First-principles data

PBEsol+DMFT at 600 K with a fixed double counting run on Ni8Fe [I4/mmm] finished: magnetic-ion contribution to the states at the poorer edge of the DMFT gap (0 if there is no gap or a wide band sets it) = 0.00 %, average long-lived magnetic moment of the Fe atoms from DMFT = 2.53 μ_B
PBEsol+DMFT at 600 K with a fixed double counting run on Mn2NiPtSb2 [R3m] finished: magnetic-ion contribution to the states at the poorer edge of the DMFT gap (0 if there is no gap or a wide band sets it) = 0.00 %
r2SCAN+DMFT at 600 K run on Ti3CrN4 [Pm-3m], double counting: following, bands: r2scan, kelvin: 600 finished: magnetic-ion contribution to the states at the poorer edge of the DMFT gap (0 if there is no gap or a wide band sets it) = 0.00 %
r2SCAN+DMFT at 600 K with a fixed double counting run on Fe4CaB4 [P4_2/n] finished: magnetic-ion contribution to the states at the poorer edge of the DMFT gap (0 if there is no gap or a wide band sets it) = 0.00 %
PBEsol+DMFT at 600 K with a fixed double counting run on MnNbGe [P-62m], double counting: fixed, bands: pbesol, kelvin: 600 finished: magnetic-ion contribution to the states at the poorer edge of the DMFT gap (0 if there is no gap or a wide band sets it) = 0.00 %
r2SCAN+DMFT at 600 K run on Ti5ScN6 [C2/m] finished: magnetic-ion contribution to the states at the poorer edge of the DMFT gap (0 if there is no gap or a wide band sets it) = 0.00 %
PBEsol+DMFT at 600 K with a fixed double counting run on Rh3Cr3S8 [P-1] finished: magnetic-ion contribution to the states at the poorer edge of the DMFT gap (0 if there is no gap or a wide band sets it) = 0.00 %, average long-lived magnetic moment of the Cr atoms from DMFT = 3.20 μ_B
r2SCAN+DMFT at 600 K with a fixed double counting run on Bi2Ti3Li2Te2 [P-3m1], double counting: fixed, bands: r2scan, kelvin: 600 finished: magnetic-ion contribution to the states at the poorer edge of the DMFT gap (0 if there is no gap or a wide band sets it) = 0.00 %